When the (100) face of zircon-type hafnium orthosilicate is calculated with r2SCAN meta-GGA, the surface energy γ is 1.2 J m-2.